Formula & Symmetry & Case & Theory & Result \\
\hline
cubic mercury(II) telluride & F$\bar{4}$3m & -1% [111] uniaxial strain & rev-vdW-DF2 & energy difference ΔE with respect to the unstrained lattice 0.451 meV atom⁻¹; stress along the uniaxial loading direction (positive for tension) -0.404 GPa \\
chalcopyrite copper aluminium disulphide & I$\bar{4}$2d & (001) biaxial strain, ε$_{∥}$ = +1%, ε$_{⊥}$ = 0 & PET-MAD-S 1.6 (machine-learned potential) & energy difference ΔE with respect to the unstrained lattice 1.963 meV atom⁻¹; half-trace of the in-plane stress tensor (compression negative) 1.676 GPa \\